[r²SCAN, harmonic, at constant volume] IrGe (#62): harmonic heat capacity CV at 298 K (r2SCAN) = 47.2 J/(mol K)
[PBEsol+DMFT] RhPd3 (#47): electronic specific heat coefficient = 25.236 mJ/(mol K²)
[r²SCAN+rVV10] amorphous Si0.9B0.1O1.418N0.355 (remark: a learned potential made the glass): phonon entropy Sph (T = 300 K) = 1.56 k_B per atom, vibrational zero-point energy = 109 meV/atom
[PBEsol+DMFT] V2CrW3Pt6 (#12) (remark: not the ground state): electronic specific heat coefficient = 36.49 mJ/(mol K²)
[DFT (r2SCAN)] Sr5In4 (#12): energy above the convex hull = 35 meV/atom, cohesive energy per atom = 2.55 eV/atom, Fermi-level density of states = 0.72 per eV per atom, band-structure Sommerfeld coefficient γ_band = 15.21 mJ/(mol K²), density ρ = 4.41 g/cm3
[DFT (r2SCAN)] GdRuSi (#129): energy above the convex hull = 0.0 meV/atom, cohesive energy per atom = 5.85 eV/atom, Fermi-level density of states = 0.48 per eV per atom, band-structure Sommerfeld coefficient γ_band = 3.42 mJ/(mol K²), density ρ = 8.08 g/cm3
[DFT (r2SCAN)] Zr2GeSiSe2 (#115): energy above the convex hull = 5 meV/atom, cohesive energy per atom = 5.35 eV/atom, Fermi-level density of states = 0.10 per eV per atom, band-structure Sommerfeld coefficient γ_band = 1.38 mJ/(mol K²), density ρ = 6.44 g/cm3
[DFT (r2SCAN)] TaNbAs2 (Imm2): frequency of the lowest Γ-point optical mode (negative values denote imaginary frequencies) = 132.8 cm⁻¹, average linear thermal expansion coefficient at 300 K = 6.206 ×10⁻⁶ K⁻¹, heat-capacity-weighted average of the mode Grüneisen parameters at 300 K = 1.514, CP(T = 300 K) = 92.92 J/(mol K), S at 298.15 K = 115.68 J/(mol K)
[DFT (r2SCAN)] NiAgSn6 (#148): energy above the convex hull = 153 meV/atom, cohesive energy per atom = 3.29 eV/atom, Fermi-level density of states = 0.41 per eV per atom, band-structure Sommerfeld coefficient γ_band = 7.76 mJ/(mol K²), density ρ = 7.54 g/cm3, E_form (SOC) = 0.103 eV/atom
[DFT-PBEsol] PtCuSb2 (#164): S at 298.15 K = 167.84 J/(mol K)
[DFT (r2SCAN)] MgIrZnSi (#187): energy above the convex hull = 0.0 meV/atom, cohesive energy per atom = 4.32 eV/atom, Fermi-level density of states = 0.16 per eV per atom, band-structure Sommerfeld coefficient γ_band = 1.52 mJ/(mol K²), density ρ = 8.29 g/cm3, E_form (SOC) = -0.561 eV/atom
[DFT-PBEsol] PbSi5C6 (C222): frequency of the lowest Γ-point optical mode (negative values denote imaginary frequencies) = 156.6 cm⁻¹, mean high-frequency relative permittivity = 8.372, average linear thermal expansion coefficient at 300 K = 2.835 ×10⁻⁶ K⁻¹, heat-capacity-weighted average of the mode Grüneisen parameters at 300 K = 0.776, CP(T = 300 K) = 178.7 J/(mol K), S at 298.15 K = 134.6 J/(mol K)
[DFT (r2SCAN)] PdGa6Al (#12): energy above the convex hull = 109 meV/atom, cohesive energy per atom = 3.21 eV/atom, Fermi-level density of states = 0.31 per eV per atom, band-structure Sommerfeld coefficient γ_band = 5.76 mJ/(mol K²), density ρ = 6.51 g/cm3
[DFT (r2SCAN)] TiPt6Cu5 (#65): energy above the convex hull = 0.0 meV/atom, cohesive energy per atom = 5.28 eV/atom, Fermi-level density of states = 0.38 per eV per atom, band-structure Sommerfeld coefficient γ_band = 10.7 mJ/(mol K²), density ρ = 15.49 g/cm3, E_form (SOC) = -0.408 eV/atom
[DFT (r2SCAN)] Pt2Cu3Zn6 (#1): energy above the convex hull = 58 meV/atom, cohesive energy per atom = 3.17 eV/atom, Fermi-level density of states = 0.25 per eV per atom, band-structure Sommerfeld coefficient γ_band = 6.4 mJ/(mol K²), density ρ = 11.01 g/cm3, E_form (SOC) = -0.261 eV/atom
[DFT (r2SCAN)] Sc6ON2 (#12): energy above the convex hull = 95 meV/atom, cohesive energy per atom = 5.71 eV/atom, Fermi-level density of states = 0.55 per eV per atom, band-structure Sommerfeld coefficient γ_band = 11.70 mJ/(mol K²), density ρ = 3.67 g/cm3